Calculated properties

formula & space group & method & result \\
\hline
K₆H₂Cl₃F & C2/m, No. 12 & r²SCAN + SOC & spin splitting ΔE_VB 0.00 meV; α (VB spin splitting) 0.00 eV Å; spin splitting of the conduction band 0.00 meV; spin-splitting coefficient α_CB 0.00 eV Å \\
TlBiOSe & P4/nmm, No. 129 & r²SCAN + SOC & spin splitting ΔE_VB 0.00 meV; α (VB spin splitting) 0.00 eV Å; spin splitting of the conduction band 0.00 meV; spin-splitting coefficient α_CB 0.00 eV Å \\
Li₁₃P₄N₁₀Br₃ & Fm-3m, No. 225 & r²SCAN + SOC & spin splitting ΔE_VB 0.00 meV; α (VB spin splitting) 0.00 eV Å; spin splitting of the conduction band 0.00 meV; spin-splitting coefficient α_CB 0.00 eV Å \\
α-Rb₂C₂O₄ & - & r²SCAN + SOC & spin splitting ΔE_VB 0.00 meV; α (VB spin splitting) 0.00 eV Å; spin splitting of the conduction band 0.00 meV; spin-splitting coefficient α_CB 0.00 eV Å \\
Rb₂IF₇ & C2/c, No. 15 & r²SCAN + SOC & spin splitting ΔE_VB 0.00 meV; α (VB spin splitting) 0.00 eV Å; spin splitting of the conduction band 0.00 meV; spin-splitting coefficient α_CB 0.00 eV Å \\
YAgW₂O₈ & C2/m, No. 12 & r²SCAN + SOC & spin splitting ΔE_VB 0.00 meV; α (VB spin splitting) 0.00 eV Å; spin splitting of the conduction band 0.00 meV; spin-splitting coefficient α_CB 0.00 eV Å \\
C₆H₆N₄O & P2₁/c, No. 14 & r²SCAN + SOC & spin splitting ΔE_VB 0.00 meV; α (VB spin splitting) 0.00 eV Å; spin splitting of the conduction band 0.00 meV; spin-splitting coefficient α_CB 0.00 eV Å \\
SrPb2HgF8 & Pmmm & r²SCAN + SOC & spin splitting ΔE_VB 0.00 meV; α (VB spin splitting) 0.00 eV Å; spin splitting of the conduction band 0.00 meV; spin-splitting coefficient α_CB 0.00 eV Å \\
CsBi(SO4)2 & R-3 & r²SCAN + SOC & spin splitting ΔE_VB 0.00 meV; α (VB spin splitting) 0.00 eV Å; CB split-off energy 2.06 eV; spin splitting of the conduction band 0.00 meV; spin-splitting coefficient α_CB 0.00 eV Å \\
LaOSe & I4/mmm, No. 139 & r²SCAN + SOC & spin splitting ΔE_VB 0.00 meV; α (VB spin splitting) 0.00 eV Å; spin splitting of the conduction band 0.00 meV; spin-splitting coefficient α_CB 0.00 eV Å \\
C₁₂H₁₂N₂S₂ & P2₁, No. 4 & r²SCAN + SOC & spin splitting ΔE_VB 0.00 meV; spin splitting of the conduction band 0.00 meV \\
HgIn₂TeS₃ & P1, No. 1 & r²SCAN + SOC & spin splitting ΔE_VB 18 meV; α (VB spin splitting) 0.37 eV Å; spin splitting of the conduction band 11 meV; spin-splitting coefficient α_CB 0.47 eV Å \\
K₂UO₂F₄ & C2/m, No. 12 & r²SCAN + SOC & spin splitting ΔE_VB 0.00 meV; α (VB spin splitting) 0.00 eV Å; spin splitting of the conduction band 0.00 meV; spin-splitting coefficient α_CB 0.00 eV Å \\
SrCuSF & P4/nmm, No. 129 & r²SCAN + SOC & spin splitting ΔE_VB 0.00 meV; α (VB spin splitting) 0.00 eV Å; spin splitting of the conduction band 0.00 meV; spin-splitting coefficient α_CB 0.00 eV Å \\
AgSiF₅ & C2/c, No. 15 & r²SCAN + SOC & spin splitting ΔE_VB 0.00 meV; α (VB spin splitting) 0.00 eV Å; spin splitting of the conduction band 0.00 meV; spin-splitting coefficient α_CB 0.00 eV Å \\
Ba₂PdPtO₆ & P-3m1, No. 164 & r²SCAN + SOC & spin splitting ΔE_VB 0.00 meV; α (VB spin splitting) 0.00 eV Å; spin splitting of the conduction band 0.00 meV; spin-splitting coefficient α_CB 0.00 eV Å \\